orthorhombic Co₂Al₁₃Zn in Amm2 was studied in PBE, where its unit cell volume equals 492.7 Å³, its number of formula units Z equals 2 and its volume per atom equals 15.40 Å³. Ag4Cu in Fmmm was studied in HSE12s, where its unit cell volume (20 atoms) equals 335.6 Å³. Within r2SCAN, orthorhombic La₃InGe in Fmmm is found to have a unit cell volume of 1200 Å³ and a number of formula units Z of 8. tetragonal CePO₄ in I-42m was studied in r2SCAN+U, where its conventional cell volume (Z = 2) equals 160.4 Å³. tetragonal CoPdP in P4/nmm was studied in LDA, where its conventional cell volume (Z = 2) equals 71.68 Å³. monoclinic Na₂ErYTe₄ in P2/m was studied in r2SCAN+rVV10, where its cell volume V (8 atoms) equals 246.4 Å³ and its volume per atom equals 30.80 Å³. cubic NbPdCu₄ in F-43m was studied in MS1, where its unit cell volume equals 304.4 Å³, its number of formula units Z equals 4 and its volume per atom equals 12.68 Å³. Within r2SCAN+D3(BJ), hexagonal ZnSiN₂ in P-6m2 is found to have a unit-cell volume of 39.51 Å³ and a number of formula units Z of 1. Within r2SCAN, cubic CoAl₂ in Fm-3m is found to have a cell volume (Z = 4) of 176.9 Å³. Ag9In2Sb in P2/m was studied in MACE-MPA-0 (machine-learned potential), where its volume of the conventional unit cell equals 232.3 Å³ and its number of formula units Z equals 1. hexagonal HfAuGa in P-6m2 was studied in r2SCAN, where its unit cell volume equals 108.7 Å³, its number of formula units Z equals 2 and its volume per atom equals 18.12 Å³. tetragonal In₂BAlN₄ in I-4 was studied in PBEsol, where its cell volume equals 177.8 Å³ and its number of formula units Z equals 2.